DFT results

La3SbTe3 (No. 198); r2SCAN+rVV10; cell volume (Z = 4): 901.3 Å³
LuScSe2 (P4/mmm); PET-OMat-S (machine-learned potential); volume of the unit cell (Z = 1): 86.30 Å³
In3CrO6 (No. 206); r2SCAN+U; conventional cell volume: 983.2 Å³; number of atoms in the cell: 80
Ga2Ti2O7 (No. 12); SCAN+rVV10; volume of the unit cell: 262.2 Å³; number of atoms in the cell: 22
NbWMo (No. 42); r2SCAN; cell volume V: 196.8 Å³; number of atoms in the cell: 12; volume per atom: 16.40 Å³
Ba3SrAl8O16 (P312); r2SCAN; unit cell volume (28 atoms): 410.8 Å³
CaAlSiH (No. 156); PET-MAD-S 1.6 (machine-learned potential); unit cell volume: 69.50 Å³; number of formula units Z: 1
Pd2AgSn8 (No. 12); PET-OMAD-S (machine-learned potential); cell volume (22 atoms): 513.2 Å³
HgZn3Te4 (No. 8); PBE; unit cell volume (16 atoms): 517.1 Å³
LaSbS (No. 11); r2SCAN+rVV10; unit-cell volume: 157.6 Å³; number of atoms in the cell: 6; volume per atom: 26.27 Å³
YSc2In3N6 (No. 107); PET-OMAD-S (machine-learned potential); unit-cell volume (Z = 4): 596.6 Å³
Sn2S3Se (No. 166); PBE; cell volume (hexagonal axes, 36 atoms): 923.3 Å³